Q: What does r2SCAN give for NbRuRhGa [I-4m2]?
A: The reflectivity at 450 nm is 60 %, the reflectivity at 550 nm is 55 %, the reflectivity at 633 nm is 52 % and the reflectivity at 650 nm is 52 %.

Q: What does r2SCAN give for La2RuCu3Ga4 [P-4m2]?
A: The reflectivity at 450 nm is 53 %, the reflectivity at 550 nm is 57 %, the reflectivity at 633 nm is 61 % and the reflectivity at 650 nm is 62 %.

Task: estimate the r²SCAN+rVV10 result for In2Ta3Se6 [P-6m2].
Answer: reflectivity at 450 nm 47 %, reflectivity at 550 nm 38 %, reflectivity at 633 nm 36 % and reflectivity at 650 nm 37 %

Q: What does r2SCAN give for MoRh2Zn [P4/mmm]?
A: The reflectivity at 450 nm is 61 %, the reflectivity at 550 nm is 63 %, the reflectivity at 633 nm is 59 % and the reflectivity at 650 nm is 61 %.

Task: estimate the r2SCAN result for Ti3PdN [Imma].
Answer: reflectivity at 450 nm 48 %, reflectivity at 550 nm 49 %, reflectivity at 633 nm 52 % and reflectivity at 650 nm 52 %

Q: What does r²SCAN+rVV10 give for La4SnTe2S [Imma]?
A: The reflectivity at 450 nm is 28 %, the reflectivity at 550 nm is 32 %, the reflectivity at 633 nm is 32 % and the reflectivity at 650 nm is 32 %.

Task: estimate the r2SCAN result for Sr2Pd3Zn4Al [P-4m2].
Answer: reflectivity at 450 nm 57 %, reflectivity at 550 nm 68 %, reflectivity at 633 nm 70 % and reflectivity at 650 nm 71 %

Q: What does r2SCAN give for Ta15Ru [Pm-3m]?
A: The reflectivity at 450 nm is 49 %, the reflectivity at 550 nm is 48 %, the reflectivity at 633 nm is 52 % and the reflectivity at 650 nm is 53 %.

Task: estimate the r2SCAN result for Ag8Zn3Ga2 [C2/m].
Answer: reflectivity at 450 nm 68 %, reflectivity at 550 nm 72 %, reflectivity at 633 nm 72 % and reflectivity at 650 nm 72 %

Task: estimate the r2SCAN result for IrPt4 [R-3m].
Answer: reflectivity at 450 nm 74 %, reflectivity at 550 nm 77 %, reflectivity at 633 nm 79 % and reflectivity at 650 nm 79 %

Q: What does r2SCAN give for BaAu2GaGe [I-4m2]?
A: The reflectivity at 450 nm is 66 %, the reflectivity at 550 nm is 56 %, the reflectivity at 633 nm is 62 % and the reflectivity at 650 nm is 63 %.

Q: What does r2SCAN give for Mg2Ag8Zn [Imm2]?
A: The reflectivity at 450 nm is 79 %, the reflectivity at 550 nm is 88 %, the reflectivity at 633 nm is 89 % and the reflectivity at 650 nm is 89 %.